compound; space group; functional; remark; result
NaSe; Immm; PET-MAD-S 1.6 (machine-learned potential); -; "unit cell volume 203.8 Å³; number of atoms in the cell 8; volume per atom 25.47 Å³"
NiSnO3; R3c; rigid-ion Morse (force field); not the ground state; volume of the unit cell (hexagonal axes, 30 atoms) 332.1 Å³
Sc4AsS3; I4/mmm; r2SCAN+rVV10; -; "volume of the conventional unit cell 292.0 Å³; number of atoms in the cell 16"
TaWO4; I-4m2; MS2; -; cell volume (Z = 2) 134.1 Å³
Ba8Au3Zn; R-3m; r2SCAN+rVV10; -; "volume of the conventional unit cell (hexagonal axes) 1738 Å³; number of formula units Z 3"
RbMnBr3; Cmcm; r2SCAN+U; -; "unit cell volume 604.0 Å³; number of formula units Z 4"
Nb2VZn; P4/mmm; PET-OMat-S (machine-learned potential); -; "volume of the unit cell 64.65 Å³; number of formula units Z 1"
Sr4Ni2Cr2O11; C2/m; r2SCAN meta-GGA; -; "cell volume 491.7 Å³; number of formula units Z 2"
RaBe2P2; I4/mmm; HSE06 hybrid DFT; -; "volume of the unit cell 186.4 Å³; number of atoms in the cell 10"
NbSi5C6; P-4m2; PET-MAD-S 1.6 (machine-learned potential); -; unit cell volume (Z = 1) 131.6 Å³
In3Sb; Pmm2; MACE-MPA-0 (machine-learned potential); -; "volume of the unit cell 111.0 Å³; number of formula units Z 1"
HfNbTi2C4; Cm; r2SCAN meta-GGA; -; "conventional cell volume 176.5 Å³; number of formula units Z 2"
scheelite-type HfSiO4; I4_1/a; r2SCAN meta-GGA; -; "cell volume V 233.0 Å³; number of formula units Z 4; volume per atom 9.710 Å³"
Cd2BeSeTe2; P3m1; revTPSS; -; "cell volume 172.1 Å³; number of atoms in the cell 6"
Ti3WN6; C2/m; r2SCAN meta-GGA; -; "unit cell volume 220.2 Å³; number of atoms in the cell 20"
Ba2Sc2O5; Pnma; r2SCAN meta-GGA; -; "conventional cell volume 587.2 Å³; number of atoms in the cell 36"
HfAsNBr2; P2_1/m; r2SCAN+D4; -; "unit-cell volume (10 atoms) 246.6 Å³; volume per atom 24.66 Å³"
ordered Na1.5Li0.5Te; P-4m2; DFT-LDA; -; cell volume (6 atoms) 168.2 Å³
PbHg3STe3; R3m; DFT (PBEsol); -; volume of the unit cell (hexagonal axes, Z = 3) 829.8 Å³
Lu2InS; R-3m; SOGGA; -; "unit-cell volume (hexagonal axes) 265.4 Å³; number of formula units Z 3"
Sc2ZrO5; Cmc2_1; rigid-ion Morse (force field); -; "unit cell volume 437.9 Å³; number of formula units Z 4; volume per atom 13.68 Å³"
Ti6ZnSn; P4/mmm; r2SCAN meta-GGA; -; "unit cell volume 135.7 Å³; number of formula units Z 1"
InAlTe2; I4/mcm; r2SCAN meta-GGA; -; "volume of the conventional unit cell 500.6 Å³; number of formula units Z 4"
Mo2N; P6_3/mmc; HSE12s+SOC; -; "unit-cell volume (6 atoms) 70.18 Å³; volume per atom 11.70 Å³"
Au3NiSn4; P-3m1; DFT (PBEsol); -; cell volume (8 atoms) 166.1 Å³
Fe3Co4Si; P4/mmm; PET-OMat-S (machine-learned potential); -; "volume of the unit cell 90.16 Å³; number of atoms in the cell 8; volume per atom 11.27 Å³"
KAg2PS4; I-42m; r2SCAN+D4; -; "unit cell volume 355.4 Å³; number of atoms in the cell 16"
K2NaAlF6; Fm-3m; r2SCAN meta-GGA; -; "volume of the conventional unit cell 528.3 Å³; number of formula units Z 4; volume per atom 13.21 Å³"
matlockite-type SrFCl; -; DFT (PBE); -; unit cell volume (6 atoms) 123.6 Å³
Na2SnTeO6; P2_1/c; r2SCAN meta-GGA; -; unit cell volume (Z = 2) 228.2 Å³
Na4Li3Mo3O12Cl; P-43n; r2SCAN meta-GGA; -; conventional cell volume (Z = 2) 806.8 Å³
foordite SnNb2O6; -; DFT (PBEsol); -; volume of the conventional unit cell (36 atoms) 460.6 Å³